{"formula": "FeSi", "sg": "Pm-3m", "case": "+0.5% biaxial strain in the (111) plane", "xc": "r2SCAN+rVV10", "remark": "doubtful: the k-mesh, or the interpolation on it, may be too coarse", "DOS near EF (about ±0.2 eV) [states/eV per atom]": 0.279, "average vF [10⁵ m/s]": 1.521}
{"formula": "rhombohedral Ga2 Ni3 Se2", "sg": "R-3m, #166", "xc": "rev-vdW-DF2", "DOS near EF (about ±0.2 eV) [states/eV per atom]": 0.532}
{"formula": "monoclinic C1 N1 Ti4 Zr4", "sg": "C2/m, #12", "xc": "HSE", "DOS near EF (about ±0.2 eV) [states/eV per atom]": 0.697}
{"formula": "orthorhombic Al2 Cu1 Ir1 Ru2", "sg": "F222, #22", "xc": "HSE", "DOS near EF (about ±0.2 eV) [states/eV per atom]": 0.557}